Task: estimate the DFT-r2SCAN result for CuRh2Si [P4/mmm, no. 123].
Answer: unit cell volume 50.40 Å³ and number of formula units Z 1

Task: estimate the DFT-PBEsol result for SrCaTi2O6 [I-42m].
Answer: volume of the conventional unit cell (20 atoms) 228.9 Å³ and volume per atom 11.45 Å³